Simulation summary

crystal	symmetry	theory	remark	result
B6AsP3Sb2	P1	PET-MAD-S 1.6+D3(BJ) (machine-learned potential)	-	unit cell volume 164.4 Å³; number of formula units Z 1
Pr₅Ga₃	No. 140	DFT (r2SCAN)	-	unit cell volume 912.0 Å³; number of atoms in the cell 32
hexagonal Na3Sb	P63/mmc	DFT-LDA	-	unit cell volume 219.1 Å³; number of atoms in the cell 8
rutile TiO₂	No. 136	PBE+D3(BJ)-ATM	-	unit cell volume (6 atoms) 62.90 Å³; volume per atom 10.48 Å³
B33 HfPt	No. 63	DFT (PBEsol)	-	unit cell volume (8 atoms) 145.6 Å³
Sr	Fm-3m	DFT (PBEsol)	-	unit cell volume 207.6 Å³; number of atoms in the cell 4
ZrIr₄Ga	No. 216	DFT-LDA	-	unit cell volume 380.8 Å³; number of formula units Z 4; volume per atom 15.87 Å³
Ta6Nb4O22BrF3	P1	r²SCAN+D4	-	unit cell volume 1086 Å³; number of formula units Z 2
Ca₂MgIn₃Zn₈	No. 115	DFT (PBEsol)	-	unit cell volume (14 atoms) 272.0 Å³
HfScAu₈Zn₂	No. 2	hybrid DFT (HSE06)	-	unit cell volume 210.6 Å³; number of formula units Z 1
InGa₂AlSe₆	No. 146	DFT (PBEsol)	-	unit cell volume (hexagonal axes, 30 atoms) 661.6 Å³; volume per atom 22.05 Å³
KNaTe	No. 62	HSE06+D3	-	unit cell volume (Z = 4) 372.5 Å³
RhPt₂	No. 71	DFT (PBE)	-	unit cell volume 90.52 Å³; number of formula units Z 2
Ta(PO₄)₂	No. 62	DFT (r2SCAN)	-	unit cell volume (44 atoms) 602.4 Å³
rock-salt MnS	-	rev-vdW-DF2	not the ground state	unit cell volume (Z = 4) 126.5 Å³; volume per atom 15.81 Å³
Li2Ti7Nb6O30	P3	DFT (r2SCAN)	-	unit cell volume 531.3 Å³; number of atoms in the cell 45; volume per atom 11.81 Å³
Ba₆MoWO₁₂	No. 148	PET-MAD-S 1.6+D3(BJ) (machine-learned potential)	-	unit cell volume (hexagonal axes) 1091 Å³; number of formula units Z 3; volume per atom 18.19 Å³
Li₂MnAlO₄	No. 31	DFT (PBEsol)	-	unit cell volume 163.4 Å³; number of atoms in the cell 16
ZrIr₄Al	No. 216	SevenNet-l3i5 (machine-learned potential)	-	unit cell volume 401.1 Å³; number of atoms in the cell 24
NiPd3Hg2Al3	Amm2	DFT (r2SCAN)	-	unit cell volume 279.0 Å³; number of formula units Z 2
WMn₂Ni	No. 123	r²SCAN-L	-	unit cell volume (4 atoms) 48.72 Å³
Mg₂NbGeO₆	No. 146	MACE-MPA-0 (machine-learned potential)	-	unit cell volume (hexagonal axes) 325.0 Å³; number of formula units Z 3
MgGeSe₂	No. 166	optB88-vdW	-	unit cell volume (hexagonal axes, 12 atoms) 272.4 Å³
BaInN	No. 129	PET-OMAD-S (machine-learned potential)	-	unit cell volume 140.1 Å³; number of formula units Z 2
SnGeC₃	No. 8	PET-OMat-S (machine-learned potential)	-	unit cell volume (Z = 4) 247.4 Å³
SrZnAl₃	No. 107	DFT (r2SCAN)	-	unit cell volume (Z = 2) 210.2 Å³; volume per atom 21.02 Å³
ScInO₃	No. 155	DFT (r2SCAN)	-	unit cell volume (hexagonal axes) 367.3 Å³; number of atoms in the cell 30; volume per atom 12.24 Å³
hexagonal YAlO3	P63/mmc	r²SCAN0	-	unit cell volume 115.8 Å³; number of atoms in the cell 10; volume per atom 11.58 Å³
Th₂TeSe₅	No. 6	r²SCAN+rVV10	-	unit cell volume 239.1 Å³; number of atoms in the cell 8
Ag₅ZnBeAl₅Te₁₂	No. 5	HSEsol	-	unit cell volume 1387 Å³; number of formula units Z 2
Mg₃ZnO₄	No. 166	DFT (PBEsol)	-	unit cell volume (hexagonal axes) 228.9 Å³; number of atoms in the cell 24; volume per atom 9.537 Å³
BaI₂	No. 225	DFT (PBE)	-	unit cell volume (Z = 4) 580.6 Å³; volume per atom 48.38 Å³